Formula, Space group, Case, Theory, Remark, Result
hexagonal Sc2VFe3, P6_3/mmc, -, r2SCAN, -, volume 15 Å3/atom
wurtzite AlN, P63mc, S on N's site next to Y on Al's site, r2SCAN, -, charge-state transition level (1+/0) referenced to the VBM 4.47 eV
K2Cu(SeO3)2, C2/m, -, r2SCAN, -, m* of holes at 6° from the a-axis 3.0 mₑ; hole effective mass along b 6.6 mₑ; hole effective mass at 6° from the c* axis 16 mₑ
tetragonal BeCdSn2P4, I-4, -, r2SCAN, -, mean onsite force constant of the beryllium atoms 110 N/m; mean onsite force constant of the cadmium atoms 108 N/m; mean onsite force constant of the tin atoms 186 N/m; mean onsite force constant of the phosphorus atoms 168 N/m
hexagonal magnesium monosulfide, P6_3mc, -, Boltzmann equation in the hybrid HSE06, -, wave-like tunneling fraction of κ_L at 300 K from the Boltzmann transport equation with HSE06 0.66 %; highest-to-lowest directional ratio of lattice thermal conductivity κ_l at 300 K obtained by solving the BTE with HSE06 1.17; smallest principal value of the HSE06 BTE lattice thermal conductivity tensor at 300 K 27.81 W/m-K; mean ratio of phonon linewidth to phonon frequency at 300 K from the Boltzmann equation with HSE06 force constants 0.65 %; Tr(κ_ph)/3 at 300 K at the HSE06 level 30.9 W/m-K
triclinic Sr3V2O6, P-1, -, r²SCAN+U, -, hull distance 0.0 meV per atom; crystal density 5.25 g/cc
orthorhombic Sr2Cu2Zn, Immm, -, r2SCAN, -, Drude plasma energy 4.1 eV; rms Fermi velocity 0.56 ×10⁶ m/s; total density of states at E_F (spin up + spin down) 0.49 per eV per atom; electron–phonon coupling constant λ 0.40; electron-phonon coupling parameter for transport 0.40; phonon energy at which the cumulative transport electron-phonon coupling reaches half its total 8.9 meV
"Ho2O2Se (0001) (P-3m1)/AlF3 (0001) (R-3c) interface, lattice match 2", -, -, r²SCAN+rVV10 with HSE06 band edges, 4f levels left out, hole barrier from Ho2O2Se into AlF3 8.02 eV; electron barrier from AlF3 into Ho2O2Se 0.233 eV